At the GGA-PBEsol level, AsNb (space group I4₁md) shows a unit cell volume of 137.5 Å³, a number of atoms in the cell of 8 and a volume per atom of 17.19 Å³.

At the rVV10 level, Al₅CuZr (space group P4/mmm) shows a unit cell volume (Z = 1) of 119.0 Å³.

At the r²SCAN level, Ni₂PdSi₆ (space group Fmmm) shows a unit cell volume (Z = 4) of 503.7 Å³.

At the GGA-PBEsol level, Al₇Cu (space group P6̄m2) shows a unit cell volume (8 atoms) of 124.6 Å³.